DFT results

Compound	Space group	Theory	Remark	Result
YTeCl	Pnma, orthorhombic	r2SCAN	-	unit-cell volume 369.7 Å³; number of formula units Z 4; volume per atom 30.81 Å³
Si2Mo2CN	Cmmm	MACE-MPA-0 (machine-learned potential)	doubtful: it relaxed to a cell whose proportions differ from the given one's by over 8%	cell volume V (12 atoms) 137.6 Å³
B4S6Cl4	P1, triclinic	r2SCAN+D4	-	volume of the conventional unit cell (14 atoms) 334.5 Å³
AlGaS2Se	Cm, monoclinic	SCAN+rVV10	-	unit cell volume 225.3 Å³; number of formula units Z 2
Nb3P4	Immm, orthorhombic	optB86b-vdW	-	unit cell volume (Z = 2) 218.4 Å³; volume per atom 15.60 Å³
TaSnPt2S8	P2/m	r2SCAN+D3(BJ)	-	unit cell volume 244.2 Å³; number of atoms in the cell 12; volume per atom 20.35 Å³
HgZnS2	P3m1	Stillinger-Weber (force field)	-	unit cell volume 357.1 Å³; number of formula units Z 4; volume per atom 22.32 Å³
Al2Ni2RhCu	Amm2, orthorhombic	PBEsol	-	volume of the conventional unit cell 145.7 Å³; number of atoms in the cell 12; volume per atom 12.14 Å³